{"formula": "Nb4WSnC4", "sg": "P-6m2", "xc": "r²SCAN", "density [g/cm³]": 9.38, "energy above competing phases [meV/atom]": 109, "cohesive energy [eV/atom]": 7.17, "states at Fermi level [per eV per atom]": 0.32}
{"formula": "InOF", "sg": "R-3m", "xc": "PBEsol", "density [g/cm³]": 7.053, "mean distance to the nearest neighbour [Å]": 2.209, "lattice constant a [Å]": 3.641, "lattice constant c [Å]": 18.43, "mean distance from the In site to its 8 nearest neighbours [Å]": 2.266, "expt.": "InOF (Fddd): density = 6.6 g/cm³"}